Computed values

compound, symmetry, system, theory, result, measured
Ca3In2N4, Pnnm, -, "a learned potential, harmonic, on a structure that the potential relaxed and DFT didn't", "ω_upper/ω_lower of the lowest phonon gap (MLIP, 1 if none) 1; ZPE (MLIP) 53.9 meV/atom; harmonic lattice entropy at 298 K from ML force field phonons 210.6 J/(mol K)", -
tetragonal ClHK2, "P4/mmm, No. 123", -, DFT (LDA), α_V/3 (300 K) 31.44 ppm/°C; mode-averaged Grüneisen parameter at T = 300 K 1.419; isobaric heat capacity at 300 K 92.32 J/(mol K); S_298.15 135.28 J/(mol K), -
hexagonal barium lead mercury fluoride (BaPbHgF6), "P-6, No. 174", -, "r2SCAN, harmonic, at constant volume", "constant-volume heat capacity at 298 K (r2SCAN, harmonic approximation) 209.7 J/(mol K)", -
c-BN, -, -, DFT-PBE, α_V/3 (300 K) 1.802 ppm/°C; mode-averaged Grüneisen parameter at T = 300 K 0.871; isobaric heat capacity at 300 K 16.578 J/(mol K); S_298.15 6.850 J/(mol K), "linear thermal expansion coefficient = 4.8 10⁻⁶/K (zincblende, 294 to 773 K), heat capacity = 16.6 J/(mol K) (cubic (β)); BN (hexagonal, P63/mmc): standard entropy = 14.8 J/(mol K) (298 K)"
orthorhombic cesium cadmium phosphide (CsCdP), "Cmcm, No. 63", -, "r2SCAN, harmonic", "ratio of the upper to the lower edge of the first phononic band gap (r2SCAN, 1 if gapless) 1.95; ZPVE (r²SCAN) 21.9 meV/atom; harmonic vibrational entropy at 298 K from r2SCAN 146.4 J/(mol K)", -
tetragonal lanthanum cobalt boride (LaCo4B4), "P42/n, No. 86", -, "a learned potential, quasi-harmonic to first order, at constant pressure, on a structure that the potential relaxed and DFT didn't", heat capacity at constant pressure at 300 K by a learned potential 174.6 J/(mol K), -
cubic intermetallic Sc4AgRh3, "Im-3m, No. 229", -, PET-OMAD-S (machine-learned potential), α_V/3 (300 K) 11.57 ppm/°C; mode-averaged Grüneisen parameter at T = 300 K 1.884; isobaric heat capacity at 300 K 192.48 J/(mol K); S_298.15 273.84 J/(mol K), -
hexagonal rubidium zinc antimonide (RbZnSb), "P63/mmc, No. 194", temperature: 300, "self-consistent phonons (a learned potential corrected by r2SCAN+rVV10, on DFT's structure as the potential relaxed it when warm)", "static frequency of the softest supercell mode at 300 K from SCPH with an r2SCAN-corrected MLIP 24 1/cm; lowest static phonon frequency among unit-cell-doubling modes at 300 K from SCPH using an r²SCAN-corrected interatomic potential 24 1/cm; static frequency of the lowest Γ-point optical phonon at 300 K from SCPH with an r2SCAN-corrected potential 37 1/cm; degree of anharmonicity at 300 K (SCPH, machine-learned potential corrected to r2SCAN+rVV10) 0.23; SCPH lattice vibrational free energy at 300 K (r2SCAN-corrected machine-learned force field) -63.3 meV/atom; vibrational entropy at 300 K by SCPH in a potential corrected to r2SCAN 137.4 J/(mol K)", -